Compound, Symmetry, System, Method, Remark, Highest zone-center phonon [cm⁻¹]
Ta2WSi6, "C222, orthorhombic", -, PET-OMat-S (machine-learned potential), without LO-TO splitting, 416
NiCuAl, "Amm2, orthorhombic", -, DFT-r2SCAN, without LO-TO splitting, 379
Sc3C, R-3c, -, SevenNet-0 (machine-learned potential), without LO-TO splitting, 539
ZnTa3B8, P6/mmm, -, DFT-PBEsol, without LO-TO splitting, 841
BaLi2Se2, "I4/mmm, tetragonal", -, WC, without LO-TO splitting, 390
Ca2TlInBr5Cl, "P1, triclinic", -, DFT-r2SCAN, without LO-TO splitting, 243
spinel Y2MgS4, Fd-3m, -, DFT-r2SCAN, without LO-TO splitting, 333
C10H24CdCl2N4S2, "P-1, triclinic", -, r2SCAN+rVV10, without LO-TO splitting, 3361
ordered W0.5Mo0.5Se2, "P-6m2, hexagonal", -, r2SCAN+rVV10, without LO-TO splitting, 354
Tm3Au3Sb4, "I-43d, cubic", -, DFT-r2SCAN, without LO-TO splitting, 180
C11H12FIN4O3, "P1, triclinic", at 0.5 GPa, rVV10, without LO-TO splitting, 3541
Sr4GeTeI2, "P2/m, monoclinic", -, PET-OMat-S (machine-learned potential), without LO-TO splitting, 158
Ta3Cu2Al3, P3m1, -, DFT-PBEsol, without LO-TO splitting, 345
InZn2, "R-3m, rhombohedral", -, DFT-HSE06, without LO-TO splitting, 173
spinel ZnIn2O4, "Fd-3m, cubic", -, DFT-r2SCAN, without LO-TO splitting, 596
PbHfO3, "R3m, rhombohedral", -, DFT-PBEsol, without LO-TO splitting, 579